DFT results

r²SCAN gives TiAsTe (space group No. 71) a conventional cell volume of 243.5 Å³ and a number of atoms in the cell of 12.
HSE06 gives HfGeP (space group No. 129) a volume of the conventional unit cell of 104.5 Å³, a number of formula units Z of 2 and a volume per atom of 17.42 Å³.
r²SCAN predicts that chromium telluride (CrTe) (space group No. 225) has a cell volume V (Z = 4) of 188.6 Å³.
r²SCAN predicts that intermetallic Sr2Pt3AgZn4 (space group No. 115) has a cell volume V of 198.8 Å³ and a number of formula units Z of 1.
PET-OMAD-S (machine-learned potential) predicts that sodium lithium strontium phosphide (Na2Li2SrP2) (space group No. 166) has a volume of the conventional unit cell (hexagonal axes, 21 atoms) of 430.0 Å³ and a volume per atom of 20.48 Å³.
HSE06 gives Fe4Ag5 (space group I4/mmm) (remark: doubtful: it relaxed to a cell whose proportions differ from the given one's by over 8%) a unit cell volume of 287.2 Å³, a number of atoms in the cell of 18 and a volume per atom of 15.96 Å³.
r2SCANh gives copper molybdenum oxide (CuMoO2) (space group No. 166) a volume of the conventional unit cell (hexagonal axes, Z = 3) of 127.7 Å³.
r2SCAN+rVV10 gives intermetallic Co5IrNi3 (space group No. 157) a unit-cell volume (Z = 1) of 99.51 Å³.